| Crystal | Space group | Theory | Remark | ΔHf [eV atom⁻¹] | experimental value |
|---|---|---|---|---|---|
| CuSc5Se4 | I4/m | r²SCAN | - | -1.49 | - |
| CoP (cobalt monophosphide) | Pnma | PBE+D3 | - | -0.71 | formation enthalpy -30 kcal/mol (orthorhombic, 298 K) |
| MnAuNi | I4mm | RPA@PBEsol | not the ground state; doubtful: it includes the strain energy of another functional's geometry | -0.12 | - |
| Ir2HfIn | I4/mmm | r²SCAN | - | -0.76 | - |
| LaZrCu2Ga2 | P-6m2 | GGA-PBEsol | - | -0.48 | - |
| FeCo4SiB2 | I4/mcm | r²SCAN | - | -0.23 | - |
| TiTaWPt | F-43m | r²SCAN | - | -0.41 | - |
| RbKGa2Cl8 | R-3 | r²SCAN+rVV10 | - | -1.79 | - |
| GdTb(PO4)2 | I-4m2 | r²SCAN | - | -3.28 | - |
| La8Ir5Cu | I-4 | r²SCAN | - | -0.68 | - |
| Mg7In | Fm-3m | r²SCAN | - | -0.04 | - |
| Ta6Mn4CoPd | I4/mmm | rMS-RPBEl | doubtful: it includes the strain energy of another functional's geometry | -0.21 | - |
| Cu2ZnSiSe2S2 | P1 | HSE | - | -0.62 | - |
| MgGa2O4 (magnesium gallium oxide) | Cmcm | r²SCAN+rVV10 | - | -2.34 | - |
| MgMn2AsO4 | C2/c | r²SCAN+U | - | -1.69 | - |
| Tl4Ta2S11 | P-1 | r²SCAN+rVV10 | - | -0.67 | - |